Calculated properties

formula, functional, ni(900 K) [per cm³]
orthorhombic perovskite BaHfS3, r2SCAN + spin-orbit coupling, 1.9e+16